Crystal	Symmetry	Functional	Result
Pt3NbLa2Ge4	P-4m2	r2SCAN	lanthanum electric field gradient (V_zz) 2.81 ×10²¹ V/m²; EFG asymmetry (La) 0.74; magnitude of the La quadrupole coupling constant 14.0 MHz; highest pure quadrupole resonance frequency of lanthanum 2.83 MHz; EFG asymmetry (Nb) 0.00
C14H26Mo2N3NaO17	P1	r2SCAN+U+rVV10	nearest-neighbour O–H distance 0.97 Å; nearest-neighbour C–H distance 1.09 Å; nearest-neighbour C–O distance 1.22 Å; nearest-neighbour C–N distance 1.47 Å; nearest-neighbour Mo–O distance 1.69 Å; nearest-neighbour Na–O distance 2.24 Å